Compound	Space group	System	Functional	Result
CsCl-type MgY	-	+2.4% uniaxial strain along [110], other dimensions held	PBE	average DOS within approximately ±0.2 eV of the Fermi level 1.247 states/eV per atom; Fermi-surface average of v_F 2.933 10⁵ m/s
RbSiON	Pca21	-	HSE06	theoretical minimum direct band gap 5.37 eV